We ran r2SCAN on Al12Be12Li5 (#217) and found that its charge-current spin polarization P_j (majority spin positive) is 0.00 %, its ħω_p (minimum over directions) is 3.75 eV, its maximum plasma frequency over all directions is 3.75 eV, its resistivity–mean free path product is 26.2 10⁻¹⁶ Ω m², its best-axis ρλ product is 26.2 10⁻¹⁶ Ω m² and its product of bulk resistivity and mean free path along the least favourable axis is 26.2 10⁻¹⁶ Ω m².